GdNiC2 (space group Amm2) / r2SCAN meta-GGA / gadolinium 5d occupation number per atom: 2.0 / centre of gravity of the occupied Gd 5d states with respect to the Fermi energy: -4.01 eV / gadolinium 4f occupation number per atom: 7.1 / centre of gravity of the occupied Gd 4f states with respect to the Fermi energy: -5.32 eV / nickel 3d occupation number per atom: 8.7 / centre of gravity of the occupied Ni 3d states with respect to the Fermi energy: -2.85 eV
LiPdGaF6 (space group P-31c) / r2SCAN meta-GGA / fluorine 2p occupation number per atom: 5.6 / occupied F 2p band centre relative to the VBM: -3.34 eV
La3PtCu2In3 (space group P-62m) / r2SCAN meta-GGA / copper 3d occupation number per atom: 9.7 / centre of gravity of the occupied Cu 3d states with respect to the Fermi energy: -3.16 eV / indium 5s occupation number per atom: 1.1 / centre of gravity of the occupied In 5s states with respect to the Fermi energy: -5.55 eV / indium 5p occupation number per atom: 2.2 / centre of gravity of the occupied In 5p states with respect to the Fermi energy: -2.15 eV
C21H24O8S2 (space group P1) / r2SCAN+rVV10 / carbon 2p occupation number per atom: 2.8 / occupied C 2p band centre relative to the VBM: -4.34 eV / hydrogen 1s occupation number per atom: 0.7 / occupied H 1s band centre relative to the VBM: -4.96 eV / oxygen 2p occupation number per atom: 4.6 / occupied O 2p band centre relative to the VBM: -3.36 eV
YSc2InC (space group P4/mmm) / r2SCAN meta-GGA / yttrium 4d occupation number per atom: 2.1 / scandium 3d occupation number per atom: 1.7 / centre of gravity of the occupied Sc 3d states with respect to the Fermi energy: -1.75 eV / indium 5s occupation number per atom: 1.2 / centre of gravity of the occupied In 5s states with respect to the Fermi energy: -5.56 eV / indium 5p occupation number per atom: 2.8
Sr2TeO5 (space group Cmcm) / r2SCAN meta-GGA / tellurium 5s occupation number per atom: 0.7 / occupied Te 5s band centre relative to the VBM: -8.92 eV / tellurium 5p occupation number per atom: 1.3 / occupied Te 5p band centre relative to the VBM: -4.73 eV / oxygen 2p occupation number per atom: 5.1 / occupied O 2p band centre relative to the VBM: -1.78 eV
Ag3HfBr2F6 (space group C2/m) / r2SCAN meta-GGA / silver 4d occupation number per atom: 9.8 / centre of gravity of the occupied Ag 4d states with respect to the Fermi energy: -2.18 eV / hafnium 5d occupation number per atom: 1.4 / centre of gravity of the occupied Hf 5d states with respect to the Fermi energy: -4.85 eV / bromine 4p occupation number per atom: 5.4 / centre of gravity of the occupied Br 4p states with respect to the Fermi energy: -2.37 eV
Cu5Cr2O2(PO4)4 (space group C2/m) / r2SCAN+U / oxygen 2p occupation number per atom: 5.1 / occupied O 2p band centre relative to the VBM: -3.71 eV
W3MoSe2S6 (space group P3m1) / r2SCAN+rVV10 / sulfur 3p occupation number per atom: 4.3 / occupied S 3p band centre relative to the VBM: -4.21 eV
K2PmTbSe4 (space group P2/m) / r2SCAN+rVV10 / potassium 3p occupation number per atom: 6.0 / occupied K 3p band centre relative to the VBM: -13.08 eV / promethium 5d occupation number per atom: 1.8 / terbium 5d occupation number per atom: 1.8 / selenium 4p occupation number per atom: 4.9 / occupied Se 4p band centre relative to the VBM: -1.49 eV
Sc4Mg3Zr (space group P4/mmm) / r2SCAN meta-GGA / scandium 3d occupation number per atom: 2.0 / centre of gravity of the occupied Sc 3d states with respect to the Fermi energy: -0.98 eV / zirconium 4d occupation number per atom: 3.3 / centre of gravity of the occupied Zr 4d states with respect to the Fermi energy: -1.11 eV
Pd5InSe (space group P4/mmm) / r2SCAN meta-GGA / palladium 4d occupation number per atom: 9.3 / centre of gravity of the occupied Pd 4d states with respect to the Fermi energy: -3.03 eV / indium 5s occupation number per atom: 1.1 / centre of gravity of the occupied In 5s states with respect to the Fermi energy: -6.40 eV / indium 5p occupation number per atom: 1.9 / centre of gravity of the occupied In 5p states with respect to the Fermi energy: -3.98 eV
Ba7Au2In2 (space group Cmmm) / r2SCAN meta-GGA / barium 5p occupation number per atom: 6.0 / centre of gravity of the occupied Ba 5p states with respect to the Fermi energy: -14.53 eV / gold 5d occupation number per atom: 9.8 / centre of gravity of the occupied Au 5d states with respect to the Fermi energy: -4.87 eV / indium 5s occupation number per atom: 1.6 / centre of gravity of the occupied In 5s states with respect to the Fermi energy: -5.01 eV
Rb2Ag2ZrSe3S (space group P1) / r2SCAN+rVV10 / rubidium 4p occupation number per atom: 6.0 / occupied Rb 4p band centre relative to the VBM: -10.89 eV / silver 4d occupation number per atom: 9.8 / occupied Ag 4d band centre relative to the VBM: -3.53 eV / zirconium 4d occupation number per atom: 2.9 / selenium 4p occupation number per atom: 4.8
RbAgZrTe2S (space group P21/m) / r2SCAN+rVV10 / rubidium 4p occupation number per atom: 6.0 / occupied Rb 4p band centre relative to the VBM: -11.93 eV / silver 4d occupation number per atom: 9.8 / occupied Ag 4d band centre relative to the VBM: -4.79 eV / zirconium 4d occupation number per atom: 2.7 / tellurium 5s occupation number per atom: 1.8
Sr2Ag4InAl3 (space group P-4m2) / r2SCAN meta-GGA / silver 4d occupation number per atom: 9.8 / centre of gravity of the occupied Ag 4d states with respect to the Fermi energy: -5.37 eV / indium 5s occupation number per atom: 1.3 / centre of gravity of the occupied In 5s states with respect to the Fermi energy: -5.58 eV / indium 5p occupation number per atom: 2.5 / centre of gravity of the occupied In 5p states with respect to the Fermi energy: -2.52 eV
K2Mn(PO4)2 (space group P-3) / r2SCAN+U / potassium 3p occupation number per atom: 6.0 / occupied K 3p band centre relative to the VBM: -11.09 eV / manganese 3d occupation number per atom: 4.7 / occupied Mn 3d band centre relative to the VBM: -4.02 eV / phosphorus 3p occupation number per atom: 1.0 / occupied P 3p band centre relative to the VBM: -4.73 eV
LaAg2GaAl (space group P4/nmm) / r2SCAN meta-GGA / gallium 4s occupation number per atom: 1.3 / centre of gravity of the occupied Ga 4s states with respect to the Fermi energy: -6.20 eV / gallium 4p occupation number per atom: 2.3 / centre of gravity of the occupied Ga 4p states with respect to the Fermi energy: -2.56 eV / aluminum 3p occupation number per atom: 2.4 / centre of gravity of the occupied Al 3p states with respect to the Fermi energy: -2.17 eV
Nb5Te4 (space group I4/m) / r2SCAN meta-GGA / niobium 4d occupation number per atom: 4.5 / centre of gravity of the occupied Nb 4d states with respect to the Fermi energy: -2.60 eV / tellurium 5s occupation number per atom: 1.6 / centre of gravity of the occupied Te 5s states with respect to the Fermi energy: -12.82 eV / tellurium 5p occupation number per atom: 4.1 / centre of gravity of the occupied Te 5p states with respect to the Fermi energy: -4.68 eV
La4ZnAl3 (space group P4/mmm) / r2SCAN meta-GGA / lanthanum 5d occupation number per atom: 2.4 / centre of gravity of the occupied La 5d states with respect to the Fermi energy: -1.73 eV / lanthanum 4f occupation number per atom: 0.2 / centre of gravity of the occupied La 4f states with respect to the Fermi energy: -0.89 eV / zinc 3d occupation number per atom: 9.9 / centre of gravity of the occupied Zn 3d states with respect to the Fermi energy: -7.15 eV
C14H11ClN2OS (space group P-1) / r2SCAN+rVV10 / carbon 2p occupation number per atom: 2.7 / occupied C 2p band centre relative to the VBM: -4.99 eV / hydrogen 1s occupation number per atom: 0.7 / occupied H 1s band centre relative to the VBM: -6.19 eV / oxygen 2p occupation number per atom: 4.6 / occupied O 2p band centre relative to the VBM: -3.84 eV
K3ReTeO8 (space group R3m) / r2SCAN meta-GGA / potassium 3p occupation number per atom: 6.0 / occupied K 3p band centre relative to the VBM: -11.04 eV / rhenium 5d occupation number per atom: 3.9 / occupied Re 5d band centre relative to the VBM: -5.11 eV / tellurium 5s occupation number per atom: 0.7 / occupied Te 5s band centre relative to the VBM: -7.47 eV
CsRbCl2F8 (space group I-4) / r2SCAN meta-GGA / fluorine 2p occupation number per atom: 5.4 / occupied F 2p band centre relative to the VBM: -2.88 eV
TaMn4Ir (space group F-43m) / r2SCAN meta-GGA / tantalum 5d occupation number per atom: 4.1 / centre of gravity of the occupied Ta 5d states with respect to the Fermi energy: -2.56 eV / manganese 3d occupation number per atom: 5.8 / centre of gravity of the occupied Mn 3d states with respect to the Fermi energy: -2.58 eV / iridium 5d occupation number per atom: 8.0 / centre of gravity of the occupied Ir 5d states with respect to the Fermi energy: -3.11 eV
CaPd4 (space group Imma) / r2SCAN meta-GGA / palladium 4d occupation number per atom: 9.5 / centre of gravity of the occupied Pd 4d states with respect to the Fermi energy: -2.30 eV
Li2PbMgO4 (space group I-4m2) / r2SCAN meta-GGA / lead 6s occupation number per atom: 0.9 / occupied Pb 6s band centre relative to the VBM: -6.84 eV / lead 6p occupation number per atom: 0.9 / occupied Pb 6p band centre relative to the VBM: -3.34 eV / oxygen 2p occupation number per atom: 5.2 / occupied O 2p band centre relative to the VBM: -1.71 eV
Ba3SmInS6 (space group R-3c) / r2SCAN+rVV10 / sulfur 3p occupation number per atom: 5.1 / occupied S 3p band centre relative to the VBM: -1.35 eV
Ba2Ga5Ge (space group Cmcm) / r2SCAN meta-GGA / germanium 4s occupation number per atom: 1.4 / centre of gravity of the occupied Ge 4s states with respect to the Fermi energy: -8.33 eV / germanium 4p occupation number per atom: 3.3 / centre of gravity of the occupied Ge 4p states with respect to the Fermi energy: -2.18 eV
Hg2PdBr8 (space group C2/m) / r2SCAN+rVV10 / mercury 5d occupation number per atom: 10 / occupied Hg 5d band centre relative to the VBM: -5.84 eV / palladium 4d occupation number per atom: 8.6 / occupied Pd 4d band centre relative to the VBM: -3.61 eV / bromine 4p occupation number per atom: 5.3 / occupied Br 4p band centre relative to the VBM: -1.84 eV
C9H8BrN3O (space group P-1) / r2SCAN+rVV10 / nitrogen 2p occupation number per atom: 3.1 / occupied N 2p band centre relative to the VBM: -4.70 eV / bromine 4p occupation number per atom: 5.0 / occupied Br 4p band centre relative to the VBM: -1.80 eV
K2MgCr2O8·2H2O (space group P-1) / r2SCAN meta-GGA / potassium 3p occupation number per atom: 6.0 / occupied K 3p band centre relative to the VBM: -10.68 eV / chromium 3d occupation number per atom: 3.9 / occupied Cr 3d band centre relative to the VBM: -3.38 eV / oxygen 2p occupation number per atom: 4.9 / occupied O 2p band centre relative to the VBM: -2.07 eV
TiV2Se6 (space group C2/m) / r2SCAN+rVV10 / titanium 3d occupation number per atom: 2.7 / centre of gravity of the occupied Ti 3d states with respect to the Fermi energy: -2.82 eV / vanadium 3d occupation number per atom: 3.8 / centre of gravity of the occupied V 3d states with respect to the Fermi energy: -2.34 eV / selenium 4p occupation number per atom: 4.4 / centre of gravity of the occupied Se 4p states with respect to the Fermi energy: -3.01 eV